[r2SCAN+rVV10] Sr2MgP2 [Ibam]: calculated band gap Eg = 1.57 eV
[r2SCAN] YNbAl [P4/nmm, No. 129] (remark: elastically unstable): elastic stiffness C11 = 95.1 GPa, elastic stiffness C12 = 101 GPa, elastic stiffness C13 = 49.0 GPa, elastic stiffness C33 = 134 GPa, elastic stiffness C44 = 46.4 GPa, elastic stiffness C66 = 77.0 GPa
[r2SCAN+U+rVV10] MnHCO3 [P21/c]: ⟨q_Bader⟩(Mn) = 1.58 e, ⟨q_Bader⟩(H) = 0.60 e, ⟨q_Bader⟩(C) = 1.75 e, ⟨q_Bader⟩(O) = -1.31 e
[r2SCAN] Y4Ru3Ga [P4/mmm, No. 123]: calculated band gap Eg = 0.00 eV
[PBEsol] half-Heusler TaIrGe, +1% equibiaxial strain in (110): lowest zone-center optical phonon frequency (negative if imaginary) = 174.6 cm-1, mean high-frequency relative permittivity = 18.55, directionally averaged long-wavelength refractive index = 4.307
[r2SCAN+SOC] kawazulite (Bi2Te2Se), electron transport (remark: The undoped crystal's own electrons and holes change the coefficient by 10 μV/K or more up to 10¹⁸ per cm³ at 300 K, up to 10¹⁹ at 600 K and up to 10²⁰ at 900 K, and the second set's often at heavier doping and lower temperature too. Those values hang on the gap, and on giving electrons and holes the same relaxation time. r2SCAN usually makes a gap too narrow. HSE06 gives these bands a gap of 0.27 eV): S at carrier concentration 1e+19 cm⁻³ and T = 900 K = -61 uV/K, S at carrier concentration 1e+20 cm⁻³ and T = 900 K = -129 uV/K
[r2SCAN] Sr3Mo2N6 [Imm2, No. 44]: elastic stiffness C44 = 57.4 GPa, elastic stiffness C55 = 68.8 GPa, elastic stiffness C66 = 25.1 GPa
[PBEsol+DMFT at 600 K] KCuFeO2F2 [P4/nmm, No. 129], double counting: following, kelvin: 600: DMFT magnetic-ion character of the band-edge states (lesser of the two edge values, 0 if there is no gap or a broad band defines it) = 55 %
[HSE06] Mg2TaPd3Sb3 [Cc, No. 9]: calculated min. direct gap = 0.85 eV, calculated band gap with SOC = 0.60 eV, calculated direct band gap with SOC = 0.83 eV
[r2SCAN+rVV10] Rb2SnTeS5 [Cmc21, No. 36]: average QTAIM atomic volume of Rb = 27.1 Å^3, average QTAIM atomic volume of Sn = 18.9 Å^3, average QTAIM atomic volume of Te = 21.3 Å^3, average QTAIM atomic volume of S = 33.6 Å^3
[PBEsol] LiRu2B2 [P4/mbm, No. 127]: K0 = 254 GPa
[r2SCAN] La2Be2O5 [C2/c, No. 15], evaluated at temperature T = 300 K: median MFP of heat-carrying phonons = 2.8 nm, median group velocity of heat-carrying phonons = 2.3 km s⁻¹, median relaxation time τ of the heat carriers = 1.6 ps
[PBEsol] ordered Al0.8Ga0.2P0.4As0.6 [Cm, No. 8]: formation energy from the elements = -0.46 eV per atom
[r2SCAN] Cu3(PO4)2 [P21/c, No. 14]: magnetization M = 0.00 μ_B/atom
[r2SCAN+rVV10] YMgAlSe4 [Imma, No. 74]: electric field gradient (EFG) Vzz at aluminum nuclei = -0.70 ×10²¹ V/m², EFG asymmetry (Al) = 0.72, magnitude of CQ(Al) = 2.47 MHz, highest Al NQR frequency = 0.684 MHz
[r2SCAN] Cu(HSeO3)2 [P21/c, No. 14]: formation energy from the elements = -0.86 eV per atom
[r2SCAN and r2SCAN+rVV10] ZrP2S6 [Fdd2, No. 43]: largest electro-optic tensor element rij = 5.81 pm/V, max. electro-optic FOM (n³r) = 76.0 pm/V, maximum electro-optic figure of merit n³r/ε (ε along the field) = 7.95 pm/V
[r2SCAN] BaAu5Ga2 [Immm]: closest Au–Ga contact distance = 2.52 Å, closest Ba–Au contact distance = 3.47 Å
[r2SCAN] La2Au3InGa4 [P-4m2]: interband part of Im ε(ω) at a photon energy of 0.5 eV = 66, interband part of Im ε(ω) at a photon energy of 0.75 eV = 27, interband part of Im ε(ω) at a photon energy of 1 eV = 24, interband part of Im ε(ω) at a photon energy of 1.25 eV = 19, interband part of Im ε(ω) at a photon energy of 1.5 eV = 19, interband part of Im ε(ω) at a photon energy of 2 eV = 21
[PBEsol] ScGe2 [Cmcm, No. 63]: magnetization M = 0.00 μ_B/atom
[r2SCAN] CsTl2NbTe4 [I-42m, No. 121]: formation energy from the elements = -0.64 eV per atom
[r2SCAN] Hf3CoIrCuInSb2 [Pm]: formation energy from the elements = -0.39 eV per atom
[HSE06+SOC] CaYCuTe3 [P21/m, No. 11], positive charge carriers (holes): S at carrier concentration 1e+18 cm⁻³ and T = 900 K = 494 uV/K, S at carrier concentration 1e+19 cm⁻³ and T = 900 K = 428 uV/K, S at carrier concentration 1e+20 cm⁻³ and T = 900 K = 240 uV/K, S at carrier concentration 1e+21 cm⁻³ and T = 900 K = 74 uV/K
[r2SCAN with HSE06 band edges] Y3Au3Sb4 [I-43d], Sb vacancy (remark: further charges may be stable): ZPL for capture of a valence-band hole (initial charge state 0) = 0.63 eV, dFC (hole capture, initial charge state 0) = 0.07 eV, vertical emission energy for radiative hole capture by the 0 state = 0.57 eV, photoluminescence linewidth at 300 K for recombination of a valence-band hole with the defect in charge state 0 = 0.14 eV